First-principles data

We ran r²SCANh on 1T-platinum disulfide and found that its cell volume V (3 atoms) is 61.98 Å³ and its volume per atom is 20.66 Å³.
We ran GFN1-xTB (tight binding) on SiSn (space group P63mc) and found that its volume of the conventional unit cell is 110.0 Å³ and its number of formula units Z is 2.
When GeS4Se4SiSn2 (space group P1) is calculated with rev-vdW-DF2, the unit cell volume is 272.3 Å³, the number of atoms in the cell is 12 and the volume per atom is 22.69 Å³.
When CdO6Sr2W (space group Imm2) is calculated with DFT-PBEsol, the unit cell volume (Z = 2) is 277.8 Å³.
We ran MS-PBEl on 3R-cuprous aluminate and found that its unit cell volume (hexagonal axes) is 121.4 Å³ and its number of atoms in the cell is 12.
When Cu3AgMo2Te8 (space group F222) is calculated with r²SCAN+rVV10, the cell volume V is 1632 Å³ and the number of atoms in the cell is 56.
We ran DFT-PBEsol on AgCaLaTe3 (space group Cmcm) and found that its conventional cell volume is 726.3 Å³ and its number of atoms in the cell is 24.
When Nb3Se8W (space group Cm) is calculated with r²SCAN+rVV10, the volume of the unit cell is 526.1 Å³ and the number of atoms in the cell is 24.
We ran DFT-PBEsol on LaPt2Si2Th (space group P-6m2) and found that its unit cell volume is 127.6 Å³, its number of formula units Z is 1 and its volume per atom is 21.27 Å³.
When AlZr2 (space group I4/mmm) is calculated with DFT-r2SCAN, the volume of the unit cell is 255.5 Å³ and the number of atoms in the cell is 12.
When AlBa2ClO3 (space group P4/nmm) is calculated with r²SCAN+D3(BJ), the unit cell volume (14 atoms) is 237.6 Å³.
When CuRbSe (space group I4/mmm) is calculated with DFT-PBEsol, the volume of the unit cell (24 atoms) is 851.5 Å³.
When CoO3Sc (space group R-3c) is calculated with PET-OMat-S (machine-learned potential), the unit cell volume (hexagonal axes) is 289.7 Å³, the number of formula units Z is 6 and the volume per atom is 9.655 Å³.
When SSeSn (space group P2/m) is calculated with DFT-PBEsol, the unit cell volume (6 atoms) is 147.8 Å³.
When SSn3Te5 (space group P3m1) is calculated with rVV10, the volume of the unit cell is 278.3 Å³ and the number of formula units Z is 1.
We ran SevenNet-0 (machine-learned potential) on monoclinic gallium(III) oxide and found that its conventional cell volume is 219.2 Å³ and its number of atoms in the cell is 20.
When SrCrCoPdP3 (space group Cmc21) is calculated with DFT-r2SCAN, the volume of the conventional unit cell is 485.2 Å³ and the number of atoms in the cell is 28.
We ran DFT-r2SCAN on Sc4Ir2Pt (space group R-3m) and found that its volume of the unit cell (hexagonal axes, Z = 3) is 394.9 Å³.
We ran DFT-HSE06 on Ba2O5W (space group Pnma) and found that its unit cell volume is 490.9 Å³ and its number of atoms in the cell is 32.
We ran r²SCAN+rVV10 on BaCuTe2Se4 (space group I-42m) and found that its cell volume is 435.8 Å³, its number of atoms in the cell is 16 and its volume per atom is 27.24 Å³.
We ran DFT-r2SCAN on Ag2GeSeTe2 (space group Cmc21) and found that its unit cell volume (Z = 4) is 705.5 Å³ and its volume per atom is 29.40 Å³.
When PtSi2 (space group Fm-3m) is calculated with DFT-PBEsol, the cell volume is 190.9 Å³ and the number of formula units Z is 4.
We ran EAM (force field) on Mo5NiPtTi (space group Pmm2) and found that its unit cell volume (Z = 1) is 126.1 Å³.
We ran r²SCAN+rVV10 on BiPdTe (space group P-3m1) and found that its volume of the unit cell (6 atoms) is 153.2 Å³ and its volume per atom is 25.53 Å³.